DFT results

formula, symmetry, theory, total spin moment per formula unit [μB]
triclinic Ti2Ta4Nb5, "P-1, No. 2", r2SCAN+rVV10, 0.00
wurtz-stannite Li2CdGeS4, -, HSE06+D3, 0.00